Pd8SnGe2 (space group Immm) | r2SCAN | reflectance (450 nm): 55 % | reflectance (550 nm): 61 % | reflectance (633 nm): 62 % | reflectance (650 nm): 62 %
Hf4 Ni1 Zn1 (space group P4/mcc) | r2SCAN | reflectance (450 nm): 46 % | reflectance (550 nm): 57 % | reflectance (633 nm): 60 % | reflectance (650 nm): 61 %
Mo1 Pd1 Pt4 (space group C2/m) | r2SCAN | reflectance (450 nm): 70 % | reflectance (550 nm): 72 % | reflectance (633 nm): 68 % | reflectance (650 nm): 68 %
Al1 Ga1 Ir1 Rh1 (space group P4mm) | r2SCAN | reflectance (450 nm): 43 % | reflectance (550 nm): 44 % | reflectance (633 nm): 45 % | reflectance (650 nm): 45 %
In13 Pd6 Yb2 (space group C2/m) | r2SCAN | reflectance (450 nm): 64 % | reflectance (550 nm): 66 % | reflectance (633 nm): 66 % | reflectance (650 nm): 67 %
Ir1 Ti4 Zn1 (space group P4/mmm) | r2SCAN | reflectance (450 nm): 54 % | reflectance (550 nm): 59 % | reflectance (633 nm): 60 % | reflectance (650 nm): 60 %
La1 Sc1 Zn10 (space group Pmmm) | r2SCAN | reflectance (450 nm): 61 % | reflectance (550 nm): 56 % | reflectance (633 nm): 58 % | reflectance (650 nm): 58 %
CaCu6Ge2 (space group P4/mmm) | r2SCAN | reflectance (450 nm): 56 % | reflectance (550 nm): 58 % | reflectance (633 nm): 61 % | reflectance (650 nm): 61 %
Ag7 Au1 (space group Fm3̄m) | r2SCAN | reflectance (450 nm): 86 % | reflectance (550 nm): 96 % | reflectance (633 nm): 96 % | reflectance (650 nm): 96 %
W2RhIr (space group Pmm2) | r2SCAN | reflectance (450 nm): 56 % | reflectance (550 nm): 52 % | reflectance (633 nm): 50 % | reflectance (650 nm): 51 %
CaPtGeSi2 (space group I4mm) | r2SCAN | reflectance (450 nm): 51 % | reflectance (550 nm): 47 % | reflectance (633 nm): 51 % | reflectance (650 nm): 52 %
Pt1 Sn6 Sr2 (space group Amm2) | r2SCAN | reflectance (450 nm): 49 % | reflectance (550 nm): 53 % | reflectance (633 nm): 59 % | reflectance (650 nm): 59 %
Ga2 La1 Pt2 Zn1 (space group P3̄m1) | r2SCAN | reflectance (450 nm): 41 % | reflectance (550 nm): 48 % | reflectance (633 nm): 56 % | reflectance (650 nm): 59 %
Cd1 In4 S1 Sb4 (space group R3m) | r2SCAN+rVV10 | reflectance (450 nm): 36 % | reflectance (550 nm): 40 % | reflectance (633 nm): 42 % | reflectance (650 nm): 41 %
Au1 Mg3 Pt2 Sc3 (space group P6̄2m) | r2SCAN | reflectance (450 nm): 55 % | reflectance (550 nm): 63 % | reflectance (633 nm): 65 % | reflectance (650 nm): 64 %
Y4Bi2AsSe (space group P2/m) | r2SCAN+rVV10 | reflectance (450 nm): 38 % | reflectance (550 nm): 34 % | reflectance (633 nm): 34 % | reflectance (650 nm): 35 %